DFT results

Compound	Space group	Functional	Result
Tl2BaO2	R-3m	r²SCAN + SOC	magnitude of the valence-band spin splitting 0.00 meV; valence-band spin-splitting strength αv 0.00 eV Å; spin splitting ΔCB 0.00 meV; coefficient α of the linear-in-k spin splitting in the conduction band 0.00 eV Å
monoclinic PbTh(AsO4)2	C2/m, monoclinic	r²SCAN + SOC	magnitude of the valence-band spin splitting 0.00 meV; valence-band spin-splitting strength αv 0.00 eV Å; spin splitting ΔCB 0.00 meV; coefficient α of the linear-in-k spin splitting in the conduction band 0.00 eV Å
orthorhombic Au2SiS3	Pnnm, orthorhombic	r²SCAN + SOC	magnitude of the valence-band spin splitting 0.00 meV; valence-band spin-splitting strength αv 0.00 eV Å; spin splitting ΔCB 0.00 meV; coefficient α of the linear-in-k spin splitting in the conduction band 0.00 eV Å
antifluorite rubidium selenide	-	r²SCAN + SOC	magnitude of the valence-band spin splitting 0.00 meV; valence-band spin-splitting strength αv 0.00 eV Å; spin splitting ΔCB 0.00 meV; coefficient α of the linear-in-k spin splitting in the conduction band 0.00 eV Å
CaBi6O4(PO4)4	P-1	r²SCAN + SOC	magnitude of the valence-band spin splitting 0.00 meV; valence-band spin-splitting strength αv 0.00 eV Å; spin splitting ΔCB 0.00 meV; coefficient α of the linear-in-k spin splitting in the conduction band 0.00 eV Å
Rb4Ga2S5	P-1	r²SCAN + SOC	magnitude of the valence-band spin splitting 0.00 meV; valence-band spin-splitting strength αv 0.00 eV Å; spin splitting ΔCB 0.00 meV; coefficient α of the linear-in-k spin splitting in the conduction band 0.00 eV Å
TeO2	Ima2	r²SCAN + SOC	magnitude of the valence-band spin splitting 55 meV; spin splitting ΔCB 35 meV
Cu2HgCl4	P-42m	r²SCAN + SOC	magnitude of the valence-band spin splitting 0.00 meV; valence-band spin-splitting strength αv 0.12 eV Å; spin splitting ΔCB 0.00 meV; coefficient α of the linear-in-k spin splitting in the conduction band 0.15 eV Å
orthorhombic RbTa3O6(TeO3)2	Pbcm, orthorhombic	r²SCAN + SOC	magnitude of the valence-band spin splitting 0.00 meV; valence-band spin-splitting strength αv 0.00 eV Å; spin splitting ΔCB 0.00 meV; coefficient α of the linear-in-k spin splitting in the conduction band 0.00 eV Å
CsSb2F7	C2/c	r²SCAN + SOC	magnitude of the valence-band spin splitting 0.00 meV; valence-band spin-splitting strength αv 0.00 eV Å; spin splitting ΔCB 0.00 meV; coefficient α of the linear-in-k spin splitting in the conduction band 0.00 eV Å
Li2PtTeO6	Pnn2	r²SCAN + SOC	magnitude of the valence-band spin splitting 34 meV; valence-band spin-splitting strength αv 0.16 eV Å; spin splitting ΔCB 4 meV; coefficient α of the linear-in-k spin splitting in the conduction band 0.07 eV Å
beta-GeSe2	P21/c	r²SCAN + SOC	magnitude of the valence-band spin splitting 0.00 meV; valence-band spin-splitting strength αv 0.00 eV Å; spin splitting ΔCB 0.00 meV; coefficient α of the linear-in-k spin splitting in the conduction band 0.00 eV Å
orthorhombic HfSiTe4	Cmc21, orthorhombic	r²SCAN + SOC	magnitude of the valence-band spin splitting 11 meV; valence-band spin-splitting strength αv 0.27 eV Å; spin splitting ΔCB 4 meV
hexagonal YCd3P3	P63/mmc, hexagonal	r²SCAN + SOC	magnitude of the valence-band spin splitting 0.00 meV; valence-band spin-splitting strength αv 0.00 eV Å; spin splitting ΔCB 0.00 meV; coefficient α of the linear-in-k spin splitting in the conduction band 0.00 eV Å
monoclinic CaBiO2F	P21/m, monoclinic	r²SCAN + SOC	magnitude of the valence-band spin splitting 0.00 meV; valence-band spin-splitting strength αv 0.00 eV Å; spin splitting ΔCB 0.00 meV; coefficient α of the linear-in-k spin splitting in the conduction band 0.00 eV Å
triclinic C6H16B10	P-1, triclinic	r²SCAN + SOC	magnitude of the valence-band spin splitting 0.00 meV; valence-band spin-splitting strength αv 0.00 eV Å; spin splitting ΔCB 0.00 meV; coefficient α of the linear-in-k spin splitting in the conduction band 0.00 eV Å
monoclinic CsRb2InI4	P2/m, monoclinic	r²SCAN + SOC	magnitude of the valence-band spin splitting 0.00 meV; valence-band spin-splitting strength αv 0.00 eV Å; spin splitting ΔCB 0.00 meV; coefficient α of the linear-in-k spin splitting in the conduction band 0.00 eV Å
orthorhombic Bi2Se2S	Pnma, orthorhombic	r²SCAN + SOC	magnitude of the valence-band spin splitting 0.00 meV; valence-band spin-splitting strength αv 0.00 eV Å; spin splitting ΔCB 0.00 meV; coefficient α of the linear-in-k spin splitting in the conduction band 0.00 eV Å
triclinic CsH3P2O7·H2O	P-1, triclinic	r²SCAN + SOC	magnitude of the valence-band spin splitting 0.00 meV; valence-band spin-splitting strength αv 0.00 eV Å; spin splitting ΔCB 0.00 meV; coefficient α of the linear-in-k spin splitting in the conduction band 0.00 eV Å
Sr2PbO4	Pbam	r²SCAN + SOC	magnitude of the valence-band spin splitting 0.00 meV; valence-band spin-splitting strength αv 0.00 eV Å; spin splitting ΔCB 0.00 meV; coefficient α of the linear-in-k spin splitting in the conduction band 0.00 eV Å
zircon-type scandium phosphate	I41/amd, tetragonal	r²SCAN + SOC	magnitude of the valence-band spin splitting 0.00 meV; valence-band spin-splitting strength αv 0.00 eV Å; spin splitting ΔCB 0.00 meV; coefficient α of the linear-in-k spin splitting in the conduction band 0.00 eV Å
monoclinic RbNaSO4	P21/m, monoclinic	r²SCAN + SOC	magnitude of the valence-band spin splitting 0.00 meV; valence-band spin-splitting strength αv 0.00 eV Å; spin splitting ΔCB 0.00 meV; coefficient α of the linear-in-k spin splitting in the conduction band 0.00 eV Å
Rb4ZrS4	P42/nmc	r²SCAN + SOC	magnitude of the valence-band spin splitting 0.00 meV; valence-band spin-splitting strength αv 0.00 eV Å; spin splitting ΔCB 0.00 meV; coefficient α of the linear-in-k spin splitting in the conduction band 0.00 eV Å
rhombohedral RbBiBe2F8	R32, rhombohedral	r²SCAN + SOC	magnitude of the valence-band spin splitting 0.00 meV; spin splitting ΔCB 15 meV; coefficient α of the linear-in-k spin splitting in the conduction band 0.06 eV Å
tetragonal CdGaAlS4	I-4, tetragonal	r²SCAN + SOC	magnitude of the valence-band spin splitting 0.00 meV; spin splitting ΔCB 0.00 meV
triclinic C18H30F2O2P2	P-1, triclinic	r²SCAN + SOC	magnitude of the valence-band spin splitting 0.00 meV; valence-band spin-splitting strength αv 0.00 eV Å; spin splitting ΔCB 0.00 meV; coefficient α of the linear-in-k spin splitting in the conduction band 0.00 eV Å
YBiV2O8	I-4m2	r²SCAN + SOC	magnitude of the valence-band spin splitting 17 meV; spin splitting ΔCB 140 meV
orthorhombic Sr2BiGaO5	Cmc21, orthorhombic	r²SCAN + SOC	magnitude of the valence-band spin splitting 2 meV; spin splitting ΔCB 18 meV; coefficient α of the linear-in-k spin splitting in the conduction band 0.29 eV Å
monoclinic Li2AgPaSe4	P2/m, monoclinic	r²SCAN + SOC	magnitude of the valence-band spin splitting 0.00 meV; valence-band spin-splitting strength αv 0.00 eV Å; spin splitting ΔCB 0.00 meV; coefficient α of the linear-in-k spin splitting in the conduction band 0.00 eV Å
orthorhombic Fr4KCl5	Immm, orthorhombic	r²SCAN + SOC	magnitude of the valence-band spin splitting 0.00 meV; valence-band spin-splitting strength αv 0.00 eV Å; spin splitting ΔCB 0.00 meV; coefficient α of the linear-in-k spin splitting in the conduction band 0.00 eV Å
monoclinic Sr(NO2)2·H2O	P21, monoclinic	r²SCAN + SOC	magnitude of the valence-band spin splitting 0.00 meV; spin splitting ΔCB 0.00 meV
C4H4ClNOS	P21/c	r²SCAN + SOC	magnitude of the valence-band spin splitting 0.00 meV; valence-band spin-splitting strength αv 0.00 eV Å; spin splitting ΔCB 0.00 meV; coefficient α of the linear-in-k spin splitting in the conduction band 0.00 eV Å